Hf3PN6 (Cmc21), electrons by HSE06 + SOC => 600 K Seebeck coefficient when doped to 1e+18 carriers per cubic centimeter 6 μV K⁻¹, 600 K Seebeck coefficient when doped to 1e+19 carriers per cubic centimeter 6 μV K⁻¹, 600 K Seebeck coefficient when doped to 1e+20 carriers per cubic centimeter 7 μV K⁻¹, 600 K Seebeck coefficient when doped to 1e+21 carriers per cubic centimeter 19 μV K⁻¹
Bi5LaO9 (Cm), electrons by r2SCAN + SOC => 300 K Seebeck coefficient when doped to 1e+18 carriers per cubic centimeter -564 μV K⁻¹, 300 K Seebeck coefficient when doped to 1e+19 carriers per cubic centimeter -366 μV K⁻¹, 300 K Seebeck coefficient when doped to 1e+20 carriers per cubic centimeter -177 μV K⁻¹, 300 K Seebeck coefficient when doped to 1e+21 carriers per cubic centimeter -42 μV K⁻¹
δ-NbN (100)/tellurium (10-10) interface by r2SCAN+rVV10 with HSE06 band edges (remark: this method failed a lab check: a barrier's change between two metals on one substrate) => electron barrier height 0.42 eV, hole barrier height 0.00 eV
Ni2Pd13 (P-1), (010) facet, 12.6-Å-thick slab by HSE => net magnetic moment μ 0.50 μB/atom